Computed values

According to HSE06, AgCuSb [F$\bar{4}$3m] has a volume of the unit cell (Z = 4) of 236.6 Å³.
At the HSE06 level, Li$_6$Ni$_2$MnSc$_2$VMo$_4$O$_{16}$ [P222] shows a volume of the unit cell (Z = 1) of 310.7 Å³ and a volume per atom of 9.710 Å³.
According to GGA-PBEsol, KBeN [Cmce] has a volume of the unit cell (Z = 8) of 322.6 Å³.
According to PET-OMat-S (machine-learned potential), Sc$_2$IrCu [Fm$\bar{3}$m] has a volume of the unit cell of 272.1 Å³ and a number of atoms in the cell of 16.
At the PET-OMAD-S (machine-learned potential) level, LaVO4 [Pban] shows a volume of the unit cell (12 atoms) of 162.2 Å³.
At the r²SCAN level, MgCu4Sn-type LaMgNi$_4$ shows a volume of the unit cell (24 atoms) of 355.0 Å³.
According to r²SCAN, SrPdH2 [P42/mmc] has a volume of the unit cell of 109.4 Å³ and a number of formula units Z of 2.
According to GGA-PBEsol, NaAg$_2$ [Fd$\bar{3}$m] has a volume of the unit cell (Z = 8) of 484.0 Å³.
At the SevenNet-0 (machine-learned potential) level, BiNbO$_4$ [Cmc2$_1$] shows a volume of the unit cell (Z = 4) of 349.3 Å³ and a volume per atom of 14.55 Å³.
At the r2SCAN+D3(BJ) level, WMoS2Se2 [P-3m1] shows a volume of the unit cell of 230.1 Å³ and a number of formula units Z of 2.
At the GGA-PBEsol level, Sc3RuPt2 [C2/m] shows a volume of the unit cell of 200.6 Å³ and a number of formula units Z of 2.
At the r²SCAN level, BaMg$_2$P$_2$ [I4/mmm] shows a volume of the unit cell of 241.2 Å³, a number of formula units Z of 2 and a volume per atom of 24.12 Å³.
According to vdW-DF3-opt2, Mg$_2$ScZn [F$\bar{4}$3m] has a volume of the unit cell of 308.3 Å³ and a number of atoms in the cell of 16.
At the r²SCAN level, CsHf$_2$N$_3$ [Cmc2$_1$] shows a volume of the unit cell of 438.0 Å³, a number of formula units Z of 4 and a volume per atom of 18.25 Å³.
According to GGA-PBE, Cd$_2$MnTiO$_6$ [R3] has a volume of the unit cell (hexagonal axes) of 356.1 Å³ and a number of formula units Z of 3.
At the r²SCAN level, ScPd$_2$In$_3$ [Pmc2$_1$] shows a volume of the unit cell (Z = 2) of 239.4 Å³ and a volume per atom of 19.95 Å³.
At the r2SCAN+rVV10 level, NaTa$_4$Ni$_{20}$Cu$_4$Te$_4$ [P4/mmm] shows a volume of the unit cell (33 atoms) of 479.8 Å³ and a volume per atom of 14.54 Å³.
According to SevenNet-0 (machine-learned potential), VPt$_5$ [Cmmm] has a volume of the unit cell (12 atoms) of 183.5 Å³.
At the LDA level, α-PbO [P4/nmm] shows a volume of the unit cell of 75.77 Å³ and a number of atoms in the cell of 4.
At the GGA-PBEsol level, Sr$_4$GeSI$_2$ [P2/m] shows a volume of the unit cell (8 atoms) of 271.3 Å³ and a volume per atom of 33.91 Å³.
According to r²SCAN, MgP$_4$ [P2$_1$/c] has a volume of the unit cell of 196.2 Å³, a number of formula units Z of 2 and a volume per atom of 19.62 Å³.
According to r²SCAN, Rh$_5$Pt [P4/mmm] has a volume of the unit cell (Z = 1) of 84.19 Å³ and a volume per atom of 14.03 Å³.
At the GFN1-xTB (tight binding) level, In$_4$AsN$_3$ [P$\bar{4}$3m] shows a volume of the unit cell (8 atoms) of 155.4 Å³.
At the GGA-PBE level, Li$_3$La [Pm$\bar{3}$m] shows a volume of the unit cell of 108.7 Å³ and a number of atoms in the cell of 4.
According to SevenNet-0+D3(BJ) (machine-learned potential), Li$_2$TiO$_3$ [Cmmm] has a volume of the unit cell of 110.2 Å³, a number of atoms in the cell of 12 and a volume per atom of 9.185 Å³.
At the r²SCAN level, PdBe [P213] shows a volume of the unit cell (Z = 4) of 92.08 Å³.
According to r²SCAN, VMo$_2$Cr [P4/nmm] has a volume of the unit cell of 114.0 Å³ and a number of formula units Z of 2.
At the r2SCAN+rVV10 level, BaSmCuSe2S [Cmcm] shows a volume of the unit cell (Z = 4) of 599.3 Å³.
At the HSE12s level, TiHfWC3 [Imm2] shows a volume of the unit cell (12 atoms) of 128.6 Å³ and a volume per atom of 10.72 Å³.
According to SevenNet-l3i5 (machine-learned potential), GaScInN$_3$ [P3m1] has a volume of the unit cell (Z = 1) of 69.57 Å³.
At the GGA-PBEsol level, ordered Ba$_{0.5}$Ca$_{0.5}$Sr$_2$InO [I4/mmm] shows a volume of the unit cell of 540.2 Å³ and a number of atoms in the cell of 20.
At the HSE06 level, MoSi2-type TaNi$_2$ shows a volume of the unit cell of 77.18 Å³ and a number of formula units Z of 2.